First-principles data

Compound & Symmetry & Functional & Interband onset [eV] & Sunlight absorbed by an opaque piece [%] & Daylight through a 10 nm film [%] & Mean interband ε2 from 800 to 2500 nm \\
\hline
VMnFeGe & F-43m & r2SCAN meta-GGA & 0.74 & 39 & 7 & 11 \\